Within r2SCAN, α-lithium hexahydroaluminate is found to have a mean on-site force constant Φ<sub>ii</sub> of Li of 44 N/m, a mean on-site force constant Φ<sub>ii</sub> of Al of 249 N/m and a mean on-site force constant Φ<sub>ii</sub> of H of 72 N/m.